DFT results

Within rev-vdW-DF2, SO3 in P-421c is found to have a unit cell volume of 430.3 Å³ and a number of atoms in the cell of 32. Within PET-OMAD-S (machine-learned potential), NbN in I4_1md is found to have a unit cell volume (Z = 4) of 85.43 Å³. Within r2SCAN+U, KNa2UBr6 in R3 is found to have a unit cell volume (hexagonal axes, 30 atoms) of 1034 Å³ and a volume per atom of 34.45 Å³. Ga2Y3N5 in C2/m was studied in HSE, where its unit cell volume equals 260.4 Å³ and its number of formula units Z equals 2. Within GGA-PBE, RuCoGaAl in P4mm is found to have a unit cell volume (Z = 1) of 51.28 Å³ and a volume per atom of 12.82 Å³. Within HSE, K2PtS in Cmcm is found to have a unit cell volume (Z = 4) of 408.2 Å³ and a volume per atom of 25.51 Å³. BiGa35Se36 in P3m1 was studied in HSE06+D3, where its unit cell volume equals 1725 Å³ and its number of formula units Z equals 1. SbB3N3Cl3 in P21 was studied in r2SCAN+rVV10, where its unit cell volume equals 382.0 Å³ and its number of atoms in the cell equals 20. Within MACE-MPA-0 (machine-learned potential), 1T-LiTiSe2 is found to have a unit cell volume (Z = 1) of 74.49 Å³. Within GAM, CuBr2 in I-42d is found to have a unit cell volume (12 atoms) of 360.8 Å³ and a volume per atom of 30.07 Å³. Within BEEF-vdW, Rb2GeCl4 in C2/m is found to have a unit cell volume of 444.6 Å³ and a number of formula units Z of 2. Within DFT-LDA, WMoN2 in P3m1 is found to have a unit cell volume of 45.41 Å³ and a number of formula units Z of 1.